DFT results

crystal, symmetry, case, functional, mean IS (vs. metallic Ir) [mm/s]
Ir5MoTi6, Cmmm, 193Ir Mössbauer spectrum, r²SCAN, 1.37
Ir2Ta, Cmmm, 193Ir Mössbauer spectrum, r²SCAN, 0.53